Crystal & Space group & Theory & Result \\
\hline
ordered Ga1.5Al0.5O3 & R3 & DFT (PBEsol) & unit cell volume (hexagonal axes, 30 atoms) 282.3 Å³; volume per atom 9.410 Å³ \\
Ni2SbSn & P-6m2 & MACE-MPA-0 (machine-learned potential) & unit cell volume (Z = 1) 70.60 Å³ \\
Ca2O6SbSc & Fm-3m & r2SCAN+rVV10 & unit cell volume (Z = 4) 502.4 Å³ \\
C2SiV & P63mc & PET-OMAD-S (machine-learned potential) & unit cell volume 86.85 Å³; number of atoms in the cell 8 \\
SSe2Zn3 & Pm & PET-OMAD-S (machine-learned potential) & unit cell volume 255.3 Å³; number of formula units Z 2 \\
La4Bi3Sb & Pm-3m & DFT (PBEsol) & unit cell volume 278.0 Å³; number of formula units Z 1 \\
ordered Sc0.5Al0.5N & C2/m & PET-OMAD-S (machine-learned potential) & unit cell volume 236.2 Å³; number of atoms in the cell 24; volume per atom 9.842 Å³ \\
SSe2Sn4Te & P4/mmm & PET-MAD-S 1.6 (machine-learned potential) & unit cell volume 224.9 Å³; number of formula units Z 1; volume per atom 28.11 Å³ \\
AlCuO6Sn2 & R3 & MACE-MPA-0 (machine-learned potential) & unit cell volume (hexagonal axes) 339.3 Å³; number of atoms in the cell 30; volume per atom 11.31 Å³ \\
ScNiBC & P4/nmm & DFT (r2SCAN) & unit cell volume (Z = 2) 84.96 Å³; volume per atom 10.62 Å³ \\
Cl4CsRbSn & I4mm & r2SCAN+rVV10 & unit cell volume (Z = 2) 503.7 Å³; volume per atom 35.98 Å³ \\
CuInClBr & Amm2 & optB88-vdW & unit cell volume 188.0 Å³; number of formula units Z 2 \\
B6EuNi12 & R-3m & DFT (r2SCAN) & unit cell volume (hexagonal axes, Z = 3) 571.7 Å³ \\
As2BeGe & I-42d & DFT (r2SCAN) & unit cell volume (Z = 4) 317.0 Å³; volume per atom 19.81 Å³ \\
Au2InSr & R-3m & DFT (r2SCAN) & unit cell volume (hexagonal axes) 304.0 Å³; number of atoms in the cell 12 \\
YCu5S4 & P2/m & r2SCAN+rVV10 & unit cell volume (Z = 1) 166.5 Å³ \\
FePt2 & I4/mmm & MACE-MPA-0 (machine-learned potential) & unit cell volume 87.58 Å³; number of atoms in the cell 6 \\
antifluorite Li2S & - & PET-OMAD-S (machine-learned potential) & unit cell volume (12 atoms) 180.5 Å³ \\
AlO8RbW2 & P-3m1 & DFT (r2SCAN) & unit cell volume (12 atoms) 201.4 Å³ \\
TiAl7 & P2/m & PET-OMAD-S (machine-learned potential) & unit cell volume 128.1 Å³; number of atoms in the cell 8 \\
cubic Na3SbSe4 & I-43m & PET-OMAD-S+D3(BJ) (machine-learned potential) & unit cell volume 372.3 Å³; number of atoms in the cell 16; volume per atom 23.27 Å³ \\
C10H7Sb3 & P-1 & r2SCAN+D3(BJ) & unit cell volume 602.7 Å³; number of formula units Z 2 \\
O2Si & Pna21 & SevenNet-0 (machine-learned potential) & unit cell volume (12 atoms) 187.2 Å³ \\
Cs6HfS4 & P63mc & r2SCAN+rVV10 & unit cell volume 882.2 Å³; number of atoms in the cell 22 \\